Simulation summary

We ran LAK on AuCu3 in No. 194 and found that its unit cell volume (Z = 2) is 111.2 Å³ and its volume per atom is 13.89 Å³.

When LaAlTa2O8 in No. 8 is calculated with PBE, the unit-cell volume (Z = 2) is 356.9 Å³ and the volume per atom is 14.87 Å³.

We ran PBEsol on YIn6GaN8 in No. 156 and found that its unit-cell volume is 244.2 Å³ and its number of formula units Z is 1.

When RuPtCu2Al2 in No. 42 is calculated with PBEsol, the volume of the unit cell (24 atoms) is 330.3 Å³ and the volume per atom is 13.76 Å³.

We ran SevenNet-l3i5 (machine-learned potential) on LaPt2B2C in I4/mmm and found that its volume of the conventional unit cell (Z = 2) is 163.9 Å³.

We ran LDA on Ge5SiC2 in R3m and found that its unit cell volume (hexagonal axes) is 382.9 Å³, its number of atoms in the cell is 24 and its volume per atom is 15.95 Å³.

We ran PET-OMat-S (machine-learned potential) on FeP in I4/mmm and found that its unit cell volume is 48.82 Å³ and its number of atoms in the cell is 4.

We ran PBE+D3(BJ) on HfZrTa2Se8 in No. 10 and found that its unit-cell volume (12 atoms) is 269.7 Å³.